compound  space group  theory  result
Heusler AlHfPd2  Fm-3m, #225  LDA  volume of the unit cell 249.5 Å³; number of atoms in the cell 16
HO4Rb3Se  P-43m, #215  PBEsol  volume of the unit cell (Z = 1) 194.7 Å³; volume per atom 21.64 Å³
OTi3Zn  P63/mmc, #194  r2SCAN  volume of the unit cell 136.0 Å³; number of atoms in the cell 10; volume per atom 13.60 Å³
HfO4Zr  Cmmm, #65  PBE  volume of the unit cell 153.0 Å³; number of atoms in the cell 12; volume per atom 12.75 Å³
CSW4  I-4m2, #119  PET-MAD-S 1.6 (machine-learned potential)  volume of the unit cell (Z = 2) 166.4 Å³; volume per atom 13.86 Å³
CaKNb2O6  Cmmm, #65  r2SCAN+rVV10  volume of the unit cell (Z = 2) 251.0 Å³
O12TeW3  P1, #1  r2SCAN+U  volume of the unit cell (16 atoms) 201.6 Å³; volume per atom 12.60 Å³
Mg3LiCu2  P4/mmm  PET-OMat-S (machine-learned potential)  volume of the unit cell 100.9 Å³; number of formula units Z 1